Calculated properties

Ce2O3 (P-3m1) was studied in RPBE, where its spin magnetic moment μS on the cerium atom equals 0.83 μB.